Ti3Fe5O14 [Cm, monoclinic] by r2SCAN+U → total magnetic moment 0.00 μB per formula unit
Ni2SeS [R3m, rhombohedral] by r2SCAN+rVV10 → total magnetic moment 0.03 μB per formula unit
Cu3LiK2F12 [C2, monoclinic] by DFT (r2SCAN) → total magnetic moment 0.00 μB per formula unit
CuYBaTe3 [Cmcm, orthorhombic] by r2SCAN+rVV10 → total magnetic moment 0.00 μB per formula unit